Calculated properties

| Compound | Space group | Method | Remark | Total spin moment [μB/formula unit] |
|---|---|---|---|---|
| Fe<sub>3</sub>PtNi<sub>2</sub> | C2/m, no. 12 | GGA-PBE | another spin order may be lower | 9.76 |
| Cr<sub>2</sub>VTe<sub>4</sub> | C2/m, no. 12 | r²SCAN+rVV10 | - | 9.00 |
| Sr2CuO3 | Immm | GGA-PBE | - | 0.00 |
| BiFeS<sub>3</sub> | R3m, no. 160 | r²SCAN | doubtful; another spin order may be lower | 3.02 |
| chromium arsenate | Cmcm, no. 63 | SCAN | not the ground state | 3.0 |
| K<sub>3</sub>Cu<sub>3</sub>P<sub>2</sub> | R-3m, no. 166 | r²SCAN | - | 0.00 |
| TiGe6NbMoF24 | P1 | r²SCAN+U+rVV10 | the magnetic order is undecided | 3.00 |
| Li<sub>2</sub>NbPN<sub>4</sub> | Pc, no. 7 | r²SCAN | - | 0.00 |
| AuMn | Pm-3m, no. 221 | PW91 | not the ground state | 4.06 |
| LiCuO2 | R-3m | GGA-PBEsol | not the ground state | 1.98 |
| Na3PaU2Te6 | C2/m | r²SCAN+rVV10 | - | 0.00 |
| HCrO<sub>2</sub> | I4/m, no. 87 | r²SCAN | another spin order may be lower | 3.0 |
| YMnTiO<sub>4</sub>F | Pnma, no. 62 | HSE06 | - | 0.00 |
| La3SiBi2 | C2/m | r²SCAN | - | 0.00 |
| ZrMoRu<sub>2</sub>As<sub>2</sub> | P2<sub>1</sub>/m, no. 11 | GGA-PBEsol | - | 0.00 |
| SrHo<sub>2</sub>Al<sub>2</sub>O<sub>7</sub> | I4/mmm, no. 139 | r²SCAN | 4f moments left out | 0.00 |
| ScC8N | Pmma | r²SCAN | - | 0.00 |
| Ti<sub>2</sub>VS<sub>2</sub>Se<sub>4</sub> | P3m1, no. 156 | HSE06 | another spin order may be lower | 1.04 |
| Eu<sub>3</sub>Pt<sub>4</sub>Ge<sub>16</sub> | I4/mmm, no. 139 | PBE+U | another spin order may be lower | 6.88 |
| calcium thiogallate | I-4, no. 82 | r²SCAN | - | 0.00 |
| KBa2NH2 | R-3m | r²SCAN+rVV10 | - | 0.00 |
| LiB<sub>2</sub>C<sub>5</sub>N | Pnma, no. 62 | r²SCAN | - | 0.00 |
| Sn<sub>3</sub>Te<sub>4</sub> | R-3m, no. 166 | r²SCAN+rVV10 | - | 0.00 |
| CaCu<sub>2</sub>O<sub>2</sub> | I4<sub>1</sub>/amd, no. 141 | r²SCAN | - | 0.00 |
| RbAg | Pm-3m, no. 221 | r²SCAN | - | 0.00 |
| IrSbS | P2<sub>1</sub>/c, no. 14 | r²SCAN | - | 0.00 |
| HoRhIrSi2 | P4/nmm | GGA-PBEsol | 4f moments left out | 0.00 |
| Rh3InAl2 | P4/mmm | r²SCAN | - | 0.00 |
| EuAgTeF | P4/nmm, no. 129 | r²SCAN | another spin order may be lower | 7.0 |
| Tl3Sc(AsO4)4 | C2/m | r²SCAN+rVV10 | - | 0.00 |
| Co2Cu | P4/mmm | RPBE | another spin order may be lower | 3.66 |
| Ru<sub>3</sub>Ir<sub>2</sub>ZnSi<sub>4</sub> | P2<sub>1</sub>2<sub>1</sub>2<sub>1</sub>, no. 19 | r²SCAN | - | 0.00 |